| crystal | symmetry | functional | result |
|---|---|---|---|
| SrRb₂As₂O₇ | #15 | r²SCAN | conduction-band effective mass at 2° from the c axis 0.48 mₑ; electron mass transverse to that direction 0.49 mₑ |
| AuCa₈Sb₅ | #82 | r2SCAN+rVV10 | in-plane (ab) electron effective mass 1.3 mₑ; electron mass parallel to the c-axis 2.1 mₑ |
| Ag2NpI6 | R3 | r2SCAN+rVV10 | in-plane (ab) electron effective mass 19 mₑ; electron mass parallel to the c-axis 6.1 mₑ |
| TiBa₃S₅ | #140 | r2SCAN+rVV10 | in-plane (ab) electron effective mass 2.4 mₑ; electron mass parallel to the c-axis 2.0 mₑ |
| CuMgNa₂H₅ | #36 | r²SCAN | electron effective mass along the a axis 0.74 mₑ; electron m* (∥ b) 2.9 mₑ; electron mass parallel to the c-axis 6.3 mₑ |
| ZrCaSiO₅ | #15 | r²SCAN | conduction-band effective mass at 7° from the c axis 0.71 mₑ; effective mass of electrons at an angle of 7° to the normal of the (100) plane 1.8 mₑ; electron m* (∥ b) 2.1 mₑ |
| GaMoSbO6 | P42nm | r²SCAN | in-plane (ab) electron effective mass 9.5 mₑ; electron mass parallel to the c-axis 6.1 mₑ |
| Hg₃RbBr₇ | #12 | r2SCAN+rVV10 | electron effective mass at 14° from [101̄] 0.22 mₑ; electron m* (∥ b) 0.65 mₑ; electron effective mass at 4° from [101] 0.85 mₑ |
| Na₂RbB₆O₁₀Br | #62 | r²SCAN | electron mass parallel to the c-axis 0.50 mₑ; electron m* (∥ b) 0.54 mₑ; electron effective mass along the a axis 0.58 mₑ |
| C₉H₁₀O₄ | #1 | r2SCAN+rVV10 | electron effective mass at 27° from the a axis 2.0 mₑ; electron effective mass at 24° from [11̄1̄] 4.8 mₑ; electron effective mass at 7° from [111̄] 6.0 mₑ |
| RhSr₅Cl₅ | #12 | r2SCAN+rVV10 | effective mass of electrons at an angle of 24° to the normal of the ab plane 2.0 mₑ; electron m* (∥ b) 3.0 mₑ; electron effective mass at 3° from [101̄] 3.1 mₑ |
| ThPo2 | P-3m1 | r2SCAN+rVV10 | in-plane (ab) electron effective mass 0.68 mₑ; electron mass parallel to the c-axis 15 mₑ |
| Mn₂Na₂Cl₃F₃ | #155 | r2SCAN+U | in-plane (ab) electron effective mass 0.51 mₑ; electron mass parallel to the c-axis 0.43 mₑ |
| SrAg2SiSe3S | P1 | r2SCAN+rVV10 | electron effective mass at 3° from [110] 0.16 mₑ; electron effective mass at 4° from [101] 0.26 mₑ; electron effective mass at 6° from [011] 0.40 mₑ |
| Cs2HgIBr3 | P21/m | r2SCAN+rVV10 | conduction-band effective mass at 9° from the c axis 0.50 mₑ; electron m* (∥ b) 0.52 mₑ; effective mass of electrons at an angle of 9° to the normal of the (100) plane 0.84 mₑ |
| KSbF6 | P42/mcm | r²SCAN | in-plane (ab) electron effective mass 0.91 mₑ; electron mass parallel to the c-axis 0.97 mₑ |